Computed values

lanthanum beryllate (space group C2/c) by DFT (r2SCAN) -> high-frequency relative permittivity 4.23, min. optical phonon freq. (Γ point) 56 1/cm, frequency of the highest optical mode at the Γ point (LO–TO splitting included) 909 1/cm
BaCuCl (space group P4/nmm) by DFT (r2SCAN) -> high-frequency relative permittivity 6.45, min. optical phonon freq. (Γ point) -6 1/cm, frequency of the highest optical mode at the Γ point (LO–TO splitting included) 217 1/cm
Ac2 Ga1 Lu1 O6 (space group Fm-3m) by DFT (r2SCAN) -> high-frequency relative permittivity 4.52, min. optical phonon freq. (Γ point) -204 1/cm, frequency of the highest optical mode at the Γ point (LO–TO splitting included) 779 1/cm
TlCuTe (space group Pnma) by DFT (r2SCAN) -> high-frequency relative permittivity 13.17, min. optical phonon freq. (Γ point) 24 1/cm, frequency of the highest optical mode at the Γ point (LO–TO splitting included) 195 1/cm, mean polar phonon frequency 44 1/cm
Ba1 F1 Mg1 P1 (space group P4/nmm) by DFT (r2SCAN) -> high-frequency relative permittivity 5.08, min. optical phonon freq. (Γ point) 77 1/cm, frequency of the highest optical mode at the Γ point (LO–TO splitting included) 379 1/cm, lowest IR-active phonon frequency 77 1/cm, birefringence in the static limit 0.15
Br4 Na1 Tl1 (space group I-42m) by DFT (r2SCAN) -> high-frequency relative permittivity 3.42
Li1 N1 Sr1 (space group Pnma) by DFT (r2SCAN) -> high-frequency relative permittivity 5.73
Bi1 Rb1 S2 (space group R-3m) by DFT (r2SCAN) -> high-frequency relative permittivity 6.84, min. optical phonon freq. (Γ point) 46 1/cm, frequency of the highest optical mode at the Γ point (LO–TO splitting included) 263 1/cm
rhombohedral sodium hexafluoroarsenate (space group R-3) by DFT (r2SCAN) -> high-frequency relative permittivity 1.84, min. optical phonon freq. (Γ point) 90 1/cm, frequency of the highest optical mode at the Γ point (LO–TO splitting included) 732 1/cm
Al1 F6 Li1 Rb2 (space group P4/mmm) by DFT (r2SCAN) -> high-frequency relative permittivity 2.10, min. optical phonon freq. (Γ point) -79 1/cm, frequency of the highest optical mode at the Γ point (LO–TO splitting included) 657 1/cm
Mg2PbP2 (space group P-3m1) by DFT (r2SCAN) -> high-frequency relative permittivity 12.94
O10 Si3 Sr1 Y2 (space group P4/mmm) by DFT (r2SCAN) -> high-frequency relative permittivity 3.64, min. optical phonon freq. (Γ point) 54 1/cm, frequency of the highest optical mode at the Γ point (LO–TO splitting included) 1046 1/cm, mean polar phonon frequency 91 1/cm
C2 N2 O5 Ti2 (space group P-1) by DFT (r2SCAN) -> high-frequency relative permittivity 4.77
Cs1 O3 Pt2 (space group P-3m1) by DFT (r2SCAN) -> high-frequency relative permittivity 5.58
Li1 Mg1 Sb1 (space group Pnma) by DFT (r2SCAN) -> high-frequency relative permittivity 9.39
Ca1 Cs2 F4 (space group I4/mmm) by DFT (r2SCAN) -> high-frequency relative permittivity 2.24, wavenumber of the softest optical phonon 54 1/cm, highest phonon frequency 443 1/cm
rubidium tellurite (space group C2/m) by hybrid DFT (HSE06) -> high-frequency relative permittivity 2.53, min. optical phonon freq. (Γ point) -46 1/cm, frequency of the highest optical mode at the Γ point (LO–TO splitting included) 797 1/cm
Cs2AgYF6 (space group Fm-3m) by hybrid DFT (HSE06) -> high-frequency relative permittivity 2.26, min. optical phonon freq. (Γ point) 20 1/cm, frequency of the highest optical mode at the Γ point (LO–TO splitting included) 483 1/cm
Br4 Cl2 Ge3 (space group P-1) by DFT (r2SCAN) -> high-frequency relative permittivity 4.67
La2 Pb1 S4 (space group P222₁) by DFT (r2SCAN) -> high-frequency relative permittivity 8.57
Na2WO4 (space group C2/c) by DFT (r2SCAN) -> high-frequency relative permittivity 3.23, min. optical phonon freq. (Γ point) 65 1/cm, frequency of the highest optical mode at the Γ point (LO–TO splitting included) 920 1/cm
lead uranate (space group R-3m) by DFT (r2SCAN) -> high-frequency relative permittivity 7.16
Ba2 Cl6 Mg1 (space group P-62m) by DFT (r2SCAN) -> high-frequency relative permittivity 3.30
Ho9 O28 Ta1 Ti6 (space group P1) by DFT (r2SCAN) -> high-frequency relative permittivity 4.90, min. optical phonon freq. (Γ point) 39 1/cm, frequency of the highest optical mode at the Γ point (LO–TO splitting included) 859 1/cm, mean polar phonon frequency 96 1/cm
Bi2 Pb1 Se2 Te2 (space group R-3m) by DFT (r2SCAN) -> high-frequency relative permittivity 18.78
Ag1 As2 Na1 Te4 (space group C2/m) by DFT (r2SCAN) -> high-frequency relative permittivity 20.59
Ca3 In2 N4 (space group C2/c) by DFT (r2SCAN) -> high-frequency relative permittivity 6.47, min. optical phonon freq. (Γ point) 56 1/cm, frequency of the highest optical mode at the Γ point (LO–TO splitting included) 652 1/cm, mean polar phonon frequency 129 1/cm
As2 F18 Na3 Sb1 (space group P312) by DFT (r2SCAN) -> high-frequency relative permittivity 1.87, min. optical phonon freq. (Γ point) 41 1/cm, frequency of the highest optical mode at the Γ point (LO–TO splitting included) 744 1/cm
Cs2 F6 K1 Sc1 (space group Fm-3m) by DFT (r2SCAN) -> high-frequency relative permittivity 2.22, wavenumber of the softest optical phonon 47 1/cm, highest phonon frequency 531 1/cm
lithium metavanadate (space group C2/m) by DFT (r2SCAN) -> high-frequency relative permittivity 4.29
Bi1 O6 Sb1 Ti1 (space group P312) by DFT (r2SCAN) -> high-frequency relative permittivity 5.41, wavenumber of the softest optical phonon 25 1/cm, frequency of the highest optical mode at the Γ point (LO–TO splitting included) 706 1/cm
Li2 Se2 Zn1 (space group P2/m) by DFT (r2SCAN) -> high-frequency relative permittivity 5.38